Simulation summary

Formula & Symmetry & System & Functional & Mean isomer shift against CaSnO3 or SnO2 [mm/s] \\
\hline
orthorhombic Y$_{4}$AlSn$_{3}$ & Pmm2 & 119Sn Mössbauer spectrum & DFT (r2SCAN) & 1.84 \\
Pd6PtSn12 & R-3 & 119Sn Mössbauer spectrum & DFT (r2SCAN) & 2.12 \\
orthorhombic Ca$_{2}$NiRhSn$_{2}$ & Pmc2$_{1}$ & 119Sn Mössbauer spectrum & DFT (r2SCAN) & 1.77 \\
FePd12Sn3 & P4/mmm & 119Sn Mössbauer spectrum & DFT (r2SCAN) & 1.68 \\
Sn4O(PO4)2 & P21/c & 119Sn Mössbauer spectrum & DFT (r2SCAN) & 3.31 \\